Simulation summary

With r²SCAN+U, we obtain for Co(ClO2)(ClO4)Cl (P2_1/m) a volume of the unit cell (20 atoms) of 346.2 Å³.
Calculations on SrMnTeO6 (P312) with r²SCAN+U yield a volume of the unit cell of 121.3 Å³, a number of atoms in the cell of 9 and a volume per atom of 13.48 Å³.
With HISS, we obtain for Cu4Sn3Pb5 (P-43m) a volume of the unit cell of 289.8 Å³ and a number of formula units Z of 1.
Calculations on Ag2CdGeS2Te2 (Fmm2) with DFT (LDA) yield a volume of the unit cell of 829.2 Å³ and a number of formula units Z of 4.
With SCAN+rVV10, we obtain for RhAu3 (Pm-3m) a volume of the unit cell (4 atoms) of 64.04 Å³.
Calculations on ZrS2I2 (C2/m) with r²SCAN+D3(BJ) yield a volume of the unit cell of 632.2 Å³ and a number of formula units Z of 4.
Calculations on Sr2HfGeO6 (Fm-3m) with DFT (r2SCAN) yield a volume of the unit cell (Z = 4) of 491.6 Å³.
With DFT (LDA), we obtain for La4Pt4MgIn (P4/m) a volume of the unit cell (Z = 1) of 233.1 Å³.
Calculations on InGaI3 (P2_1/c) with r²SCAN+rVV10 yield a volume of the unit cell (20 atoms) of 769.6 Å³.
Calculations on Pt8AgAu (P2/m) with DFT-PBEsol yield a volume of the unit cell (10 atoms) of 153.3 Å³.
Calculations on HfRh2P2 (P-3m1) with PET-OMat-S (machine-learned potential) yield a volume of the unit cell (5 atoms) of 78.65 Å³.
Calculations on Sc3Zn4SnSi (P-6) with hybrid DFT (HSE06) yield a volume of the unit cell of 161.6 Å³, a number of atoms in the cell of 9 and a volume per atom of 17.96 Å³.
Calculations on Li7P (Fm-3m) with BLYP yield a volume of the unit cell of 528.9 Å³, a number of formula units Z of 4 and a volume per atom of 16.53 Å³.
Calculations on LiNbRuPb (F-43m) with hybrid DFT (HSE06) yield a volume of the unit cell of 256.1 Å³ and a number of atoms in the cell of 16.
Calculations on Sr4Al4Si4H3 (P3m1) with DFT (r2SCAN) yield a volume of the unit cell (Z = 1) of 304.2 Å³ and a volume per atom of 20.28 Å³.
Calculations on PbSnO3 (Amm2) with MACE-MPA-0 (machine-learned potential) yield a volume of the unit cell of 143.4 Å³, a number of formula units Z of 2 and a volume per atom of 14.34 Å³.
With hybrid DFT (HSE06), we obtain for CsK3NiO4 (Cm) a volume of the unit cell (18 atoms) of 356.2 Å³.
Calculations on CdI2-type HfS2 with PBE+D3(BJ) yield a volume of the unit cell (3 atoms) of 64.58 Å³.
Calculations on Hf3Ga5 (Pmmm) with vdW-DF3-opt1 yield a volume of the unit cell (8 atoms) of 137.9 Å³ and a volume per atom of 17.24 Å³.
With DFT-PBEsol, we obtain for ReNi2Si (Fm-3m) a volume of the unit cell of 189.2 Å³ and a number of atoms in the cell of 16.
With hybrid DFT (HSE06), we obtain for Hf2ZrN4 (Pnma) a volume of the unit cell (Z = 4) of 340.5 Å³.
Calculations on Nb2S5 (Cm) with r²SCAN+rVV10 yield a volume of the unit cell of 2381 Å³ and a number of atoms in the cell of 112.
Calculations on Ag2MgGeTe4 (I-4) with DFT-PBEsol yield a volume of the unit cell (16 atoms) of 496.4 Å³.
Calculations on RbBr4 (P1) with r²SCAN+rVV10 yield a volume of the unit cell (10 atoms) of 359.0 Å³ and a volume per atom of 35.90 Å³.
Calculations on K2NaLa2V3O12 (C2/c) with DFT (r2SCAN) yield a volume of the unit cell (80 atoms) of 1263 Å³.
With DFT (r2SCAN), we obtain for Ag40Au15Hg (P1) a volume of the unit cell (Z = 1) of 976.6 Å³.
With SOGGA, we obtain for NaCa2SbO (P4/mmm) a volume of the unit cell (Z = 1) of 103.6 Å³.
Calculations on Zn16Sn8Si8P31H (P1) with DFT (r2SCAN) yield a volume of the unit cell (64 atoms) of 1324 Å³.
With DFT (r2SCAN), we obtain for AgV2S4 (C2/m) a volume of the unit cell (Z = 2) of 255.1 Å³.
With SOGGA, we obtain for MgAgInSn (P3m1) a volume of the unit cell of 94.71 Å³ and a number of atoms in the cell of 4.
With SevenNet-l3i5 (machine-learned potential), we obtain for Zn2SeTe (P2) a volume of the unit cell of 288.8 Å³ and a number of formula units Z of 3.
With DFT-PBEsol, we obtain for V2Os (P-3m1) a volume of the unit cell (3 atoms) of 39.50 Å³.